DFT results

derived from AMSET without the carriers' screening of phonons (r²SCAN's bands fitted to HSE06's, with spin-orbit coupling), and from the phonons' Boltzmann equation (r²SCAN+rVV10) run on Te7S2 [C2], temperature: 300 finished: maximum figure of merit zT under electron doping at 300 K based on the computed lattice thermal conductivity = 0.32
derived from AMSET without the carriers' screening of phonons (r²SCAN's bands fitted to HSE06's, with spin-orbit coupling), and from the phonons' Boltzmann equation (r²SCAN+rVV10) run on ordered InSe0.75S0.25 [P6_3mc] finished: maximum figure of merit zT under electron doping at 300 K based on the computed lattice thermal conductivity = 0.01
derived from AMSET without the carriers' screening of phonons (r²SCAN's bands fitted to HSE06's, with spin-orbit coupling), and from the phonons' Boltzmann equation (r²SCAN) run on chalcopyrite magnesium germanium arsenide finished: maximum figure of merit zT under electron doping at 300 K based on the computed lattice thermal conductivity = 0.0141